Computed values

InCa₂N (space group Cmcm, orthorhombic) by r²SCAN -> lattice vibrational entropy at 50 K 16.8 J/(mol K), lattice vibrational entropy at 100 K 43.6 J/(mol K), lattice vibrational entropy at 200 K 90.8 J/(mol K), lattice vibrational entropy at 298 K 124.8 J/(mol K), lattice vibrational entropy at 600 K 190.4 J/(mol K), lattice vibrational entropy at 1000 K 240.8 J/(mol K)
AgAu6Sn (space group P-6m2) by r²SCAN -> energy above the ground-state hull 31 meV per atom, cohesive energy 3.36 eV atom⁻¹, D(EF) 0.26 per eV per atom, Sommerfeld constant without mass enhancement 4.88 mJ/(mol K²), density 16.12 g/cm³, E_form (SOC) -0.027 eV atom⁻¹
Al₂PtLi (space group Fm3̄m, cubic) by PBEsol -> frequency of the lowest Γ-point optical mode (negative values denote imaginary frequencies) 196.5 cm^-1, mean linear thermal expansivity at 300 K 11.55 ppm/K, overall Grueneisen parameter (T = 300 K) 1.781, Cp (300 K) 88.28 J/(mol K), standard entropy at 298.15 K 100.28 J/(mol K)
NiCaO₃ (space group Cmcm, orthorhombic) by r2SCAN, harmonic, at constant volume -> r²SCAN-calculated harmonic lattice heat capacity Cv at 298 K 92.0 J/(mol K)